First-principles data

CsCl-type MoTa was studied in r2SCAN, where its conventional cell volume equals 33.24 Å³ and its number of atoms in the cell equals 2.